Computed values

When rhombohedral SrAu2Ga [R-3m] is calculated with DFT (r2SCAN), the cell volume per atom is 23.7 Å^3/atom.
We ran hybrid DFT (HSE06) on Ga_Si at the SiO2/Si(001) interface, interface model with a dimer (1.69×10¹⁴ atoms/cm²) (remark: a nearly equal site gives another shift; an idealized interface; this method failed its lab check) and found that its energy of segregation from the silicon interior to the interface is -0.09 eV.
We ran hybrid DFT (HSE06) on Ge vacancy in α-quartz GeO2 [P3121] (remark: v_Ge can rearrange into a lower defect) and found that its metastable acceptor ionization energy (0/-) is 3.72 eV, its metastable acceptor level (0/-) below E_c is 1.75 eV, its metastable double acceptor level (-/2-) above E_v is 3.33 eV, its metastable double acceptor level (-/2-) below E_c is 2.13 eV, its metastable triple acceptor level (2-/3-) above E_v is 4.99 eV and its metastable triple acceptor level (2-/3-) below E_c is 0.48 eV.
We ran DFT (r2SCAN) on tetragonal TaVCr4Ga2 [I4/mmm] (remark: doubtful) and found that its ΔH_f is -0.03 eV per atom.
We ran r2SCAN with spin–orbit coupling on Fe2NiP [I-4] and found that its MAE per unit volume is 0.22 MJ/m³, its anisotropy field B_a is 0.44 T, its magnetic hardness parameter κ is 0.42, its theoretical limit of the magnetic energy product (BH)_max is 288 kJ/m³ and its spin magnetisation is 1.26 T.
We ran r2SCAN+rVV10 with HSE06 band edges on an arsenic interstitial in rhombohedral Ba3Al3As5 [R-3c] (Δμ at the growth limit of lowest defect ΔH_f) and found that its defect formation energy of the -1 charge state for E_F at the valence band edge is 1.85 eV and its defect formation energy of the -3 charge state for E_F at the valence band edge is 5.49 eV.
When tetragonal Co2HfSi2 [I4/mmm] ((100)-plane biaxial strain: +1.5%) is calculated with CHGNet 0.3.0 (machine-learned potential) (remark: without LO-TO splitting), the ω_max(Γ) is 369 cm⁻¹.
We ran B3PW91 on trigonal MgAl2SnO6 [P-3m1] and found that its calculated smallest valence-to-conduction band gap at the same k-point is 1.795 eV and its median energy of optical transitions is 12.45 eV.